ordered Sr₀.₇₅Ca₀.₂₅VO₃ (space group Cm, #8)
functional: r2SCAN+U shifted to the HSE06 gap
refractive index at long wavelengths: 2.67
electronic permittivity: 7.11
refractive index at 589 nm: 3.73
birefringence at long wavelengths: 0.255
birefringence at 589 nm: 0.943
onset of direct absorption at 1 per μm: 2.18 eV

Ba₃Bi₂WO₉ (space group P3̄c1, #165)
functional: r2SCAN shifted to the HSE06 gap
refractive index at long wavelengths: 2.31
electronic permittivity: 5.32
refractive index at 589 nm: 2.45
birefringence at long wavelengths: 0.022
birefringence at 589 nm: 0.001
Abbe number: 10

RbPa2Br8 (space group P-1)
functional: r2SCAN+rVV10 shifted to the HSE06 gap
refractive index at long wavelengths: 2.57
electronic permittivity: 6.62
refractive index at 589 nm: 1.81
birefringence at long wavelengths: 1.392
birefringence at 589 nm: 0.528
onset of direct absorption at 1 per μm: 0.81 eV

Na₃Ca₂TaS₆ (space group C2/m, #12)
functional: r2SCAN shifted to the HSE06 gap
refractive index at long wavelengths: 2.37
electronic permittivity: 5.64
refractive index at 589 nm: 2.64
birefringence at long wavelengths: 0.084
birefringence at 589 nm: 0.132
onset of direct absorption at 1 per μm: 2.71 eV

C₁₃H₁₀FNO (space group P2₁, #4)
functional: r2SCAN+rVV10 shifted to the HSE06 gap
refractive index at long wavelengths: 1.83
electronic permittivity: 3.35
refractive index at 589 nm: 1.90
birefringence at long wavelengths: 0.246
birefringence at 589 nm: 0.270
Abbe number: 16

KCr₃Se₃ (space group P6₃/m, #176)
functional: r2SCAN shifted to the HSE06 gap
refractive index at long wavelengths: 2.75
electronic permittivity: 7.55
refractive index at 589 nm: 2.54
birefringence at long wavelengths: 0.427
birefringence at 589 nm: 0.466
onset of direct absorption at 1 per μm: 1.66 eV

Li₂EuSiS₄ (space group I4̄2m, #121)
functional: r2SCAN shifted to the HSE06 gap
refractive index at long wavelengths: 2.10
electronic permittivity: 4.39
refractive index at 589 nm: 2.17
birefringence at long wavelengths: 0.007
birefringence at 589 nm: 0.009
onset of direct absorption at 1 per μm: 2.87 eV

Cs2NaBP2 (space group C2/m)
functional: r2SCAN+rVV10 shifted to the HSE06 gap
refractive index at long wavelengths: 2.22
electronic permittivity: 4.94
refractive index at 589 nm: 2.49
birefringence at long wavelengths: 0.317
birefringence at 589 nm: 0.541
onset of direct absorption at 1 per μm: 2.65 eV

K₃BiSe₃ (space group P2₁3, #198)
functional: r2SCAN shifted to the HSE06 gap+SOC
refractive index at long wavelengths: 2.26
electronic permittivity: 5.12
refractive index at 589 nm: 2.56
onset of direct absorption at 1 per μm: 2.51 eV
calculated onset above band gap: 0.03 eV
onset of direct absorption at 10 per μm: 2.58 eV

Ca3Cu2Br8 (space group C2/m)
functional: r2SCAN+rVV10 shifted to the HSE06 gap
refractive index at long wavelengths: 1.83
electronic permittivity: 3.35
refractive index at 589 nm: 1.87
birefringence at long wavelengths: 0.039
birefringence at 589 nm: 0.039
Abbe number: 30

SrSnIrO₆ (space group P3̄1c, #163)
functional: r2SCAN shifted to the HSE06 gap
refractive index at long wavelengths: 2.30
electronic permittivity: 5.31
refractive index at 589 nm: 2.92
birefringence at long wavelengths: 0.292
birefringence at 589 nm: 0.965
onset of direct absorption at 1 per μm: 2.05 eV

Sr₃LaCo₄O₁₂ (space group Pm, #6)
functional: r2SCAN+U shifted to the HSE06 gap
refractive index at long wavelengths: 2.33
electronic permittivity: 5.43
refractive index at 589 nm: 2.52
birefringence at long wavelengths: 0.277
birefringence at 589 nm: 0.343
onset of direct absorption at 1 per μm: 2.27 eV